First-principles data

crystal	space group	functional	unit-cell volume [Å³]	number of formula units Z	volume per atom [Å³]
Br4 Eu1 Rb2	Pbam	r2SCAN+rVV10	530.7	2	37.91